Calculations on the lanthanum zinc indium selenide LaZnInSe3 (Cmcm, No. 63) with r2SCAN+rVV10 yield an electron density-of-states effective mass of 0.69 mₑ, an effective conduction band density of states (300 K) of 1.5e+19 per cm³, an energy separation to the next conduction band of 0.09 eV, an effective mass (holes) of 0.65 mₑ, a mh* (DOS) of 0.88 mₑ and a valence band effective density of states Nv at 300 K of 2.1e+19 per cm³. Calculations on the copper iron chromium oxide CuFeCrO4 (P4122, No. 91) with r2SCAN+U yield an electron density-of-states effective mass of 7.5 mₑ, an effective conduction band density of states (300 K) of 5.1e+20 per cm³, a splitting between the lowest CB and the next like-spin CB of 0.00 eV, a separation between Ec↑ and Ec↓ of 0.79 eV, an effective mass (holes) of 5.7 mₑ and a mh* (DOS) of 3.0 mₑ. With r2SCAN+U, we obtain for the titanium oxide Ti6O11 (P-1, No. 2) an electron density-of-states effective mass of 2.3 mₑ, an effective conduction band density of states (300 K) of 9e+19 per cm³, a splitting between the lowest CB and the next like-spin CB of 0.00 eV, a separation between Ec↑ and Ec↓ of 0.07 eV, an effective mass (holes) of 7.3 mₑ and a mh* (DOS) of 3.4 mₑ. Calculations on C10H8Br2Cl2CuN2 (P21/c) with r2SCAN+rVV10 yield an electron density-of-states effective mass of 17 mₑ, an effective conduction band density of states (300 K) of 1.8e+21 per cm³, a splitting between the lowest CB and the next like-spin CB of 0.00 eV, a mh* (DOS) of 15 mₑ, a valence band effective density of states Nv at 300 K of 1.4e+21 per cm³ and a separation of the two highest valence bands in the VBM spin channel of 0.00 eV.